derived from Berry phases under strain for piezoelectricity (r2SCAN+U, with HSE06's ε∞) gives monoclinic MgNiP2O7 [C2] a sensor FOM (clamped thin film) of 5.5 GV/m.